spin-polarised G₀W₀@HSE06 predicts that rhombohedral MnNiS2 (R3m, No. 160) (start: HSE06) has a margin from the conduction edge up to the lowest empty d level by G0W0 from HSE06 of 0.19 eV.

spin-polarised G₀W₀@HSE06 predicts that trigonal Cl2Co2O (P-3m1, No. 164) (start: HSE06) has a margin from the conduction edge up to the lowest empty d level by G0W0 from HSE06 of 0.00 eV.

spin-polarised G₀W₀@HSE06 predicts that monoclinic Co3F8 (C2/m, No. 12) (start: HSE06) has a margin from the conduction edge up to the lowest empty d level by G0W0 from HSE06 of 0.00 eV.

spin-polarised G₀W₀@HSE06 predicts that calcite-type VBO3 (R-3c) (start: HSE06) has a margin from the conduction edge up to the lowest empty d level by G0W0 from HSE06 of 0.00 eV.

spin-polarised G₀W₀@HSE06 gives CdVF4 (Cmmm) (start: HSE06) a margin from the conduction edge up to the lowest empty d level by G0W0 from HSE06 of 4.00 eV.